DFT results

Sr3PtGa10O20 (space group C2/m) was studied in r²SCAN, where its distance between the nearest gallium and oxygen atoms equals 1.81 Å, its distance between the nearest platinum and oxygen atoms equals 2.00 Å and its distance between the nearest strontium and oxygen atoms equals 2.45 Å.
ZrNi3Zn2 (space group P-3m1) was studied in GGA-PBEsol, where its atomic volume equals 13 Å3/atom.
Within r²SCAN, Sr2Pt4Si3 (space group I-4m2) is found to have an index of refraction at 193 nm of 1.415 and an imaginary part of the refractive index at 193 nm of 1.591.
Cu2SiTe3 (space group Cc) was studied in r2SCAN+rVV10, where its C44 equals 24.4 GPa, its C55 equals 23.8 GPa, its C66 equals 32.9 GPa, its C15 equals 9.7 GPa, its C25 equals -9.6 GPa and its C35 equals 0.2 GPa.
Within r2SCAN+rVV10, a C7H9BrCuN(100) slab (space group C2/c) (2 H termination above 2 H and 2 C, from the bulk band edges) is found to have a surface EA of 2.7 eV.
Within HSE, MgTiIrIn (space group F-43m) is found to have a computed smallest direct band-gap energy Eg,dir of 1.59 eV, a computed energy gap including spin-orbit interaction of 1.20 eV and a computed lowest direct energy gap with spin–orbit effects of 1.52 eV.
Within r²SCAN, HfZr9In2 (space group P4/mmm) is found to have a real part ε1 of the complex permittivity for 633 nm light of -5.5 and an absorptive part ε2 of the complex permittivity for 633 nm light of 22.
La2Ir4Sb3As (space group P-4m2) was studied in r²SCAN, where its maximum ρλ over the transport axes equals 45.6 ×10⁻¹⁶ Ω m².